Computed values

When La2Au2Sb in P4/mbm is calculated with r2SCAN+rVV10, the average volume of lanthanum atoms by Bader partitioning is 22.3 Å³, the average volume of gold atoms by Bader partitioning is 27.1 Å³ and the average volume of antimony atoms by Bader partitioning is 33.5 Å³.
When GaRhFeZr in F-43m (at 9 GPa) is calculated with hybrid DFT (HSE06), the frequency of the lowest Γ-point optical mode (negative values denote imaginary frequencies) is 210.6 cm⁻¹.
When Sr2Te3O8 in C2/c is calculated with DFT (r2SCAN), the constant-volume specific heat capacity at 298 K is 0.378 J g⁻¹ K⁻¹.
When NbHf2C3 in P-3m1 is calculated with PBEsol + spin-orbit coupling, the resistivity ρa at T = 300 K is 24 micro-ohm cm and the resistivity ρc at T = 300 K is 21 micro-ohm cm.
When Ca2H3Br in P-3m1 is calculated with DFT (r2SCAN), the √⟨u_c²⟩ of Ca at 298 K is 0.098 Å, the √⟨u_⊥c²⟩ of Ca at 298 K is 0.106 Å, the √⟨u_c²⟩ of H at 298 K is 0.179 Å, the √⟨u_⊥c²⟩ of H at 298 K is 0.168 Å, the √⟨u_c²⟩ of Br at 298 K is 0.101 Å and the √⟨u_⊥c²⟩ of Br at 298 K is 0.113 Å.
We ran DFT (r2SCAN) on Al2In4La3 in C2/m and found that its electric field gradient Vzz at Al is 1.59 ×10²¹ V/m², its Al-site field-gradient asymmetry parameter is 0.00, its size of the Al NMR quadrupolar coupling CQ is 5.62 MHz and its highest ν_NQR(Al) is 1.69 MHz.
We ran DFT (r2SCAN) on PtPd4Sc5 in P4/mmm and found that its reflectance (λ = 450 nm) is 20 %, its reflectance (λ = 550 nm) is 42 %, its reflectance (λ = 633 nm) is 60 % and its reflectance (λ = 650 nm) is 63 %.
We ran r2SCAN + spin-orbit coupling on AlBiBa2O6 in Fm-3m (remark: The undoped crystal's own electrons and holes change the coefficient by 10 μV/K or more up to 10¹⁸ per cm³ at 300 K, up to 10²⁰ at 600 K and up to 10²⁰ at 900 K, and the second set's often at heavier doping and lower temperature too. Those values, of which some even have their sign reversed, hang on the gap, and on giving electrons and holes the same relaxation time. r2SCAN usually makes a gap too narrow. HSE06 gives these bands a gap of 1.24 eV) and found that its intrinsic Seebeck coefficient at 300 K with DOS scattering is -430 uV/K, its intrinsic Seebeck coefficient at 600 K with DOS scattering is -188 uV/K and its intrinsic Seebeck coefficient at 900 K with DOS scattering is -123 uV/K.
We ran DFT (r2SCAN) on BaCuTeO6 in P312 and found that its magnetic moment per atom is 0.00 μB/atom.
We ran r2SCAN with HSE06 band edges on interstitial Mg in alpha-Al2O3 in R-3c (in the growth that favours it most) (remark: further charges may be stable) and found that its defect formation energy of the +2 charge state for EF at the valence band edge is -5.15 eV.
We ran r2SCAN + spin-orbit coupling on conduction electrons in GaZnPS in R3m and found that its thermopower at 300 K for a doping level of 1e+18 cm⁻³ is -462 uV/K, its thermopower at 300 K for a doping level of 1e+19 cm⁻³ is -268 uV/K, its thermopower at 300 K for a doping level of 1e+20 cm⁻³ is -110 uV/K and its thermopower at 300 K for a doping level of 1e+21 cm⁻³ is -42 uV/K.
When the (010) surface of Ba3GeO4 in Pmn21 is calculated with DFT (r2SCAN), the γ_surf is 0.45 J m-2.
We ran DFT (r2SCAN) on InZn2As2 in P-3m1 and found that its DOS(EF) is 0.23 per eV per atom.
We ran hybrid DFT (HSE06) on amorphous germanium-antimony-sulfur (28 at.% Ge, 17 at.% Sb and 55 at.% S) (remark: a learned potential made the glass) and found that its computed energy gap excluding band tails is 2.264 eV.
When Ag6V2O13As2 in C2/c is calculated with hybrid DFT (HSE06), the computed band-gap energy is 2.65 eV.
We ran r2SCAN+U on CrAuF6 in R-3 and found that its enthalpy of formation is -2.03 eV/atom.
We ran DFT (r2SCAN) on Cu2UO2(AsO4)2 in C2/m and found that its ΔE to next VB (same spin) is 0.00 eV.
We ran DFT (r2SCAN) on ReTm2C2 in Pnma and found that its shear modulus of elasticity is 87.1 GPa, its E-modulus is 216 GPa, its Poisson's ratio ν is 0.24, its density is 11.6 g cm⁻³, its bulk modulus of elasticity is 140 GPa and its universal anisotropy index A^U is 0.30.
We ran DFT (r2SCAN) on the (010) ZnCu2GeTeS3 surface in Cm and found that its γ_surf is 0.50 J m-2.
When Na2CoSe2O8 in P-1 is calculated with r2SCAN+U shifted to the HSE06 gap, the principal refractive index at 589 nm (axis inclined 32° to c) is 1.65, the refractive index n at 48° from [100] (λ = 589 nm) is 1.72 and the refractive index for 589 nm light polarised at an angle of 36° to the b-axis is 1.76.
When Mg5Ga in Amm2 is calculated with DFT (r2SCAN), the electric field gradient Vzz at Ga is 3.57 ×10²¹ V/m², the Ga-site field-gradient asymmetry parameter is 0.32, the size of the Ga NMR quadrupolar coupling CQ is 14.7 MHz and the highest ν_NQR(Ga) is 7.50 MHz.
When Al4RhSr in Pmma is calculated with DFT (r2SCAN) (remark: metallic, and in good metals electrons carry most of the heat), the K/G is 1.43, the longitudinal sound velocity is 5.54 km/s, the vt is 3.33 km/s, the average sound velocity is 3.69 km/s, the ΘD is 406 K and the minimum lattice thermal conductivity κ_min is 0.93 W/(m K).
We ran DFT (r2SCAN) on the (110) PtCo4 surface in I4/m (Co termination above Co and Pt) and found that its γ_surf is 2.47 J m-2.
We ran WC on the (10-10) Zr2N surface in P-3m1 (14.1 Å film) (remark: doubtful: it includes the strain energy of another functional's geometry) and found that its γ_surf is 2.41 J m-2.